DFT results

## Nb2Ni3Si4 (P-3m1)
r2SCAN meta-GGA results
density: 6.118 g/cm³
mean distance to the nearest neighbour: 2.315 Å
lattice constant a: 3.812 Å
lattice constant c: 10.23 Å
mean distance from the Nb site to its 3 nearest neighbours: 2.478 Å

## monoclinic AlO6TaTi (Pc)
BEEF-vdW results
density: 6.08 g/cm³

## orthorhombic RhScZn (Pnma)
r2SCAN meta-GGA results
density: 7.13 g/cm³
energy above competing phases: 72 meV/atom
cohesive energy: 4.38 eV/atom
states at Fermi level: 0.52 per eV per atom

## amorphous In2O3-SnO2-Al2O3-HfO2 (molar ratio 26.4:50:12.5:11.1)
r²SCAN+rVV10 results
remark: a learned potential made the glass
density: 6.61 g/cm³

## Sn2CuIn (P4/mmm)
r2SCAN meta-GGA results
density: 7.583 g/cm³
mean distance to the nearest neighbour: 3.165 Å
lattice constant a: 4.476 Å
lattice constant c: 4.545 Å
mean distance from the Sn site to its 12 nearest neighbours: 3.181 Å

## monoclinic AsCa4Ga5 (Cm)
r2SCAN meta-GGA results
density: 4.30 g/cm³
energy above competing phases: 96 meV/atom
cohesive energy: 3.24 eV/atom
states at Fermi level: 0.39 per eV per atom

## amorphous HfO2-Ta2O5-SiO2 (molar ratio 56.8:23.5:19.8)
r²SCAN+rVV10 results
remark: a learned potential made the glass
density: 7.450 g/cm³
Young's modulus: 105 GPa
mean coordination of the cations: 5.64
mean bond length: 1.989 Å
formation energy: -3.30 eV/atom

## amorphous Hf31Al30Si21Y18 oxide
r²SCAN+rVV10 results
remark: a learned potential made the glass
density: 5.45 g/cm³

## orthorhombic CsFrH4Pt2Rb2 (Amm2)
HSE06 hybrid DFT results
density: 5.914 g/cm³
mean distance to the nearest neighbour: 2.231 Å
lattice constant a: 6.273 Å
lattice constant b: 6.314 Å
lattice constant c: 13.06 Å
mean distance from Fr to its 5 nearest neighbours: 3.160 Å

## cubic Hf2N7Sc6 (P4332)
r2SCAN meta-GGA results
density: 6.55 g/cm³
energy above competing phases: 22 meV/atom
cohesive energy: 6.72 eV/atom
states at Fermi level: 0.21 per eV per atom

## triclinic Na2O13W4 (P-1)
r2SCAN meta-GGA results
density: 6.56 g/cm³
cohesive energy: 5.98 eV/atom

## triclinic CoMoNi2O6 (P-1)
r²SCAN+U results
density: 5.83 g/cm³
energy above competing phases: 45 meV/atom

## amorphous Si76Ga24 oxide
r²SCAN+rVV10 results
remark: a learned potential made the glass
density: 2.73 g/cm³

## tetragonal La3O12V4 (P42/mmc)
r2SCAN meta-GGA results
density: 5.96 g/cm³
energy above competing phases: 30 meV/atom
cohesive energy: 6.57 eV/atom
states at Fermi level: 0.06 per eV per atom

## monoclinic BaCuNa2O8V2 (C2/c)
r2SCAN meta-GGA results
density: 4.24 g/cm³
energy above competing phases: 1 meV/atom
cohesive energy: 5.30 eV/atom

## trigonal SnTe5 (P-3m1)
r²SCAN+rVV10 results
density: 6.68 g/cm³
energy above competing phases: 66 meV/atom
cohesive energy: 2.70 eV/atom
states at Fermi level: 0.56 per eV per atom

## Cs2TiS3 (Cmcm)
r2SCAN meta-GGA results
density: 3.60 g/cm³
energy above competing phases: -67 meV/atom
cohesive energy: 4.12 eV/atom

## amorphous Al2O3-Ta2O5-SiO2 (molar ratio 31:27.8:41.3)
a learned potential results
density: 4.302 g/cm³
number density: 68.413 atoms/nm³
mean coordination of the cations: 4.534

## amorphous Ta2O5-WO3 (molar ratio 73.9:26.1)
r²SCAN+rVV10 results
remark: a learned potential made the glass
density: 6.90 g/cm³

## CeTm2O4 (C2/m)
r²SCAN+U results
density: 8.41 g/cm³

## trigonal Ba3CdNb2O9 (P-3c1)
r2SCAN meta-GGA results
density: 6.49 g/cm³
energy above competing phases: -40 meV/atom
cohesive energy: 6.01 eV/atom

## tetragonal BeCo2Ti (P4/mmm)
r2SCAN meta-GGA results
density: 6.61 g/cm³
energy above competing phases: 42 meV/atom
cohesive energy: 4.79 eV/atom
states at Fermi level: 0.22 per eV per atom

## tetragonal As2PtSr4 (I-42d)
r2SCAN meta-GGA results
density: 5.57 g/cm³
energy above competing phases: 22 meV/atom
cohesive energy: 3.86 eV/atom

## amorphous ZnO-Ga2O3-In2O3 (25.4 mol% Ga2O3 and 19.6 mol% In2O3, balance ZnO)
r²SCAN+rVV10 results
remark: a learned potential made the glass
density: 5.81 g/cm³